Computed values

PBEsol+DMFT gives tetragonal PtRhB2 (I-4m2) (P = 3 GPa) a Sommerfeld coefficient of 5.360 mJ/(mol K²). r²SCAN+rVV10 gives triclinic Mn3Sb4(N2H4)2(OH)2S8 (P-1) a CV,m at 50 K of 136 J/(mol K), a CV,m at 100 K of 282 J/(mol K), a CV,m at 200 K of 434 J/(mol K), a CV,m at 298 K of 502 J/(mol K), a CV,m at 600 K of 604 J/(mol K) and a CV,m at 1000 K of 666 J/(mol K). PBEsol+DMFT predicts that orthorhombic Ta2PtPd (Cmmm) has a Sommerfeld coefficient of 6.568 mJ/(mol K²). DFT (r2SCAN) predicts that tetragonal Ca2RuPt3Ge4 (P-4m2) has a ΔE_hull of 0.0 meV/atom, an atomization energy per atom of 5.10 eV per atom, a DOS at the Fermi level of 0.38 per eV per atom, a bare Sommerfeld coefficient of 9.0 mJ/(mol K²), a mass density of 9.54 g cm⁻³ and a formation energy E_f calculated with spin–orbit coupling (SOC) of -0.785 eV per atom. PBEsol+DMFT gives Y2Mo2O7 (Fd-3m) (+2% biaxial strain in the (001) plane, other dimensions held) a Sommerfeld coefficient of 88.14 mJ/(mol K²). DFT (r2SCAN) gives monoclinic La2InGaO6 (P2_1/c) a CV,m at 50 K of 37 J/(mol K), a CV,m at 100 K of 95 J/(mol K), a CV,m at 200 K of 171 J/(mol K), a CV,m at 298 K of 205 J/(mol K), a CV,m at 600 K of 236 J/(mol K) and a CV,m at 1000 K of 245 J/(mol K). PBEsol+DMFT gives orthorhombic W5V3 (Cmmm) a Sommerfeld coefficient of 10.272 mJ/(mol K²). DFT (r2SCAN) predicts that Cu2CdSiSe4 (Pmn21) has an entropy of lattice vibrations at 50 K of 44.8 J/(mol K), an entropy of lattice vibrations at 100 K of 115.2 J/(mol K), an entropy of lattice vibrations at 200 K of 222.4 J/(mol K), an entropy of lattice vibrations at 298 K of 294.4 J/(mol K), an entropy of lattice vibrations at 600 K of 428.8 J/(mol K) and an entropy of lattice vibrations at 1000 K of 529.6 J/(mol K). DFT (r2SCAN) predicts that rock-salt BaTe (Fm-3m) has an average linear CTE at room temperature of 14.32 10⁻⁶/K, an average Grüneisen parameter at room temperature of 1.426, a constant-pressure heat capacity at room temperature of 50.14 J/(mol K) and a standard entropy at 298.15 K of 100.26 J/(mol K). Measurements on it find a standard entropy of 99.6 J/(mol K) (298 K). DFT (r2SCAN) predicts that orthorhombic La5Ir2Au2 (Cmce) has a ΔE_hull of 39 meV/atom, an atomization energy per atom of 5.33 eV per atom, a DOS at the Fermi level of 0.97 per eV per atom, a bare Sommerfeld coefficient of 20.61 mJ/(mol K²), a mass density of 9.95 g cm⁻³ and a formation energy E_f calculated with spin–orbit coupling (SOC) of -0.797 eV per atom. DFT (r2SCAN) predicts that wurtz-stannite Cu2FeSiS4 has an entropy of lattice vibrations at 50 K of 22.4 J/(mol K), an entropy of lattice vibrations at 100 K of 69.6 J/(mol K), an entropy of lattice vibrations at 200 K of 156.8 J/(mol K), an entropy of lattice vibrations at 298 K of 222.4 J/(mol K), an entropy of lattice vibrations at 600 K of 352.0 J/(mol K) and an entropy of lattice vibrations at 1000 K of 451.2 J/(mol K). DFT (r2SCAN) predicts that tetragonal ThPd6Pb (P4/mmm) has a ΔE_hull of 0.0 meV/atom, an atomization energy per atom of 4.81 eV per atom, a DOS at the Fermi level of 0.19 per eV per atom, a bare Sommerfeld coefficient of 3.68 mJ/(mol K²), a mass density of 12.66 g cm⁻³ and a formation energy E_f calculated with spin–orbit coupling (SOC) of -0.638 eV per atom. r²SCAN+rVV10 gives a-Al14.7Hf12.2Si8.9O64.2 (remark: a learned potential made the glass) a S_vib at room temperature of 1.94 k_B per atom and an E_ZPE of 86.0 meV/atom. DFT (r2SCAN) gives MgIn9Bi2 (P4/mmm) an atomization energy per atom of 2.30 eV per atom, a DOS at the Fermi level of 0.44 per eV per atom, a bare Sommerfeld coefficient of 12.5 mJ/(mol K²), a mass density of 7.53 g cm⁻³ and a formation energy E_f calculated with spin–orbit coupling (SOC) of 0.017 eV per atom. DFT (r2SCAN) predicts that tetragonal BaAg2Ge2 (I4/mmm) has a ΔE_hull of 17 meV/atom, an atomization energy per atom of 3.47 eV per atom, a DOS at the Fermi level of 0.35 per eV per atom, a bare Sommerfeld coefficient of 4.10 mJ/(mol K²) and a mass density of 7.20 g cm⁻³. DFT (r2SCAN) predicts that orthorhombic IrCu4Zn3 (Immm) has a ΔE_hull of 14 meV/atom, an atomization energy per atom of 3.53 eV per atom, a DOS at the Fermi level of 0.27 per eV per atom, a bare Sommerfeld coefficient of 5.12 mJ/(mol K²), a mass density of 10.66 g cm⁻³ and a formation energy E_f calculated with spin–orbit coupling (SOC) of -0.135 eV per atom. PBEsol, quasi-harmonic to first order, at constant pressure, with the electrons' part, if any predicts that delafossite copper gallium oxide (CuGaO2) has a constant-pressure heat capacity at room temperature calculated with PBEsol of 78.4 J/(mol K). DFT (r2SCAN) predicts that tetragonal Ca2Ir5InB2 (P4/mbm) has a ΔE_hull of 70 meV/atom, an atomization energy per atom of 5.99 eV per atom, a DOS at the Fermi level of 0.25 per eV per atom, a bare Sommerfeld coefficient of 5.9 mJ/(mol K²), a mass density of 13.25 g cm⁻³ and a formation energy E_f calculated with spin–orbit coupling (SOC) of -0.507 eV per atom. r²SCAN+rVV10 gives triclinic SeS (selenium monosulfide) (P1) an entropy of lattice vibrations at 50 K of 13.6 J/(mol K), an entropy of lattice vibrations at 100 K of 30.4 J/(mol K), an entropy of lattice vibrations at 200 K of 55.8 J/(mol K), an entropy of lattice vibrations at 298 K of 73.4 J/(mol K), an entropy of lattice vibrations at 600 K of 106.6 J/(mol K) and an entropy of lattice vibrations at 1000 K of 131.8 J/(mol K). DFT (r2SCAN) gives tetragonal Rh2AuAl (P4/mmm) a ΔE_hull of 89 meV/atom, an atomization energy per atom of 4.97 eV per atom, a DOS at the Fermi level of 0.67 per eV per atom, a bare Sommerfeld coefficient of 6.28 mJ/(mol K²), a mass density of 12.29 g cm⁻³ and a formation energy E_f calculated with spin–orbit coupling (SOC) of -0.499 eV per atom. r²SCAN+U gives rhombohedral CaBi2FeO6 (R3) a CV,m at 50 K of 42 J/(mol K), a CV,m at 100 K of 100 J/(mol K), a CV,m at 200 K of 178 J/(mol K), a CV,m at 298 K of 211 J/(mol K), a CV,m at 600 K of 238 J/(mol K) and a CV,m at 1000 K of 245 J/(mol K). DFT (r2SCAN) gives tetragonal Sc4Sb2O (I4/mmm) a ΔE_hull of 89 meV/atom, an atomization energy per atom of 5.01 eV per atom, a DOS at the Fermi level of 0.53 per eV per atom, a bare Sommerfeld coefficient of 8.75 mJ/(mol K²), a mass density of 5.21 g cm⁻³ and a formation energy E_f calculated with spin–orbit coupling (SOC) of -1.570 eV per atom. r²SCAN+rVV10 gives a-Hf21.4Zr14.8O46.6N17.2 (remark: a learned potential made the glass) a S_vib at room temperature of 2.39 k_B per atom and an E_ZPE of 67.8 meV/atom. DFT (r2SCAN) gives orthorhombic Ta2VPt (Ama2) a ΔE_hull of 10 meV/atom, an atomization energy per atom of 7.03 eV per atom, a DOS at the Fermi level of 0.82 per eV per atom, a bare Sommerfeld coefficient of 7.72 mJ/(mol K²), a mass density of 15.58 g cm⁻³ and a formation energy E_f calculated with spin–orbit coupling (SOC) of -0.476 eV per atom. PBEsol+DMFT predicts that orthorhombic Ta6MoW3 (Amm2) has a Sommerfeld coefficient of 20.80 mJ/(mol K²). DFT (r2SCAN) predicts that cubic HfNi4Cu (F-43m) has a ΔE_hull of 0.0 meV/atom, an atomization energy per atom of 5.16 eV per atom, a DOS at the Fermi level of 0.59 per eV per atom, a bare Sommerfeld coefficient of 8.40 mJ/(mol K²), a mass density of 10.82 g cm⁻³ and a formation energy E_f calculated with spin–orbit coupling (SOC) of -0.347 eV per atom. DFT (r2SCAN) gives orthorhombic Mg6PdIn5 (Cmmm) a ΔE_hull of 30 meV/atom, an atomization energy per atom of 2.41 eV per atom, a DOS at the Fermi level of 0.34 per eV per atom, a bare Sommerfeld coefficient of 9.6 mJ/(mol K²) and a mass density of 5.38 g cm⁻³. DFT (r2SCAN) predicts that hexagonal Zr5AlSn3 (P6_3/mcm) has a ΔE_hull of 0.0 meV/atom, an atomization energy per atom of 5.30 eV per atom, a DOS at the Fermi level of 0.64 per eV per atom, a bare Sommerfeld coefficient of 13.59 mJ/(mol K²), a mass density of 7.19 g cm⁻³ and a formation energy E_f calculated with spin–orbit coupling (SOC) of -0.658 eV per atom. DFT (r2SCAN) predicts that orthorhombic La3ScGa2 (Ibam) has a ΔE_hull of 54 meV/atom, an atomization energy per atom of 4.05 eV per atom, a DOS at the Fermi level of 0.64 per eV per atom, a bare Sommerfeld coefficient of 9.12 mJ/(mol K²) and a mass density of 5.75 g cm⁻³. DFT (r2SCAN) gives Pd3Au2Bi2 (C2/m) a ΔE_hull of 75 meV/atom, an atomization energy per atom of 3.53 eV per atom, a DOS at the Fermi level of 0.31 per eV per atom, a bare Sommerfeld coefficient of 5.18 mJ/(mol K²), a mass density of 13.92 g cm⁻³ and a formation energy E_f calculated with spin–orbit coupling (SOC) of -0.074 eV per atom. DFT (r2SCAN) gives MnCuAu6 (C2/m) a ΔE_hull of 21 meV/atom, an atomization energy per atom of 3.58 eV per atom, a DOS at the Fermi level of 0.32 per eV per atom, a bare Sommerfeld coefficient of 6.00 mJ/(mol K²), a mass density of 16.31 g cm⁻³ and a formation energy E_f calculated with spin–orbit coupling (SOC) of -0.132 eV per atom. r²SCAN+rVV10 gives CH5B9Br5Cs (P4/nmm) a CV,m at 50 K of 105 J/(mol K), a CV,m at 100 K of 149 J/(mol K), a CV,m at 200 K of 218 J/(mol K), a CV,m at 298 K of 286 J/(mol K), a CV,m at 600 K of 407 J/(mol K) and a CV,m at 1000 K of 462 J/(mol K).